{"compound": "carbon", "space_group": "Fd-3m, No. 227", "system": "defect pair of phosphorus on a lattice site and silicon on a lattice site", "method": "HSE06", "remark": "shallow levels aren't counted", "highest stable charge state q_max [e]": 1}
{"compound": "Cu2Sc2SeSTe2", "space_group": "C2, No. 5", "method": "GGA-PBEsol", "volume [Å³ per atom]": 21.0}
{"compound": "rock-salt SnTe", "space_group": "Fm-3m", "system": "W substituting for Sn, 1 in 16", "method": "r2SCAN+rVV10", "remark": "doubtful", "ΔE_sub [eV]": 3.47}
{"compound": "RbLiCe2S4", "space_group": "Cmcm", "system": "at 300 K", "method": "r2SCAN+rVV10", "κ_lat [W m-1 K-1]": 2.7, "lattice thermal conductivity κ_l in the absence of isotopic disorder [W m-1 K-1]": 2.7, "lattice thermal conductivity at a grain size of 100 nm [W m-1 K-1]": 1.8, "lattice thermal diffusivity α_L [mm²/s]": 1.8, "volumetric specific heat at constant volume [MJ/(m³ K)]": 1.46, "specific-heat-weighted anharmonic phonon linewidth in percent of frequency": 1.9}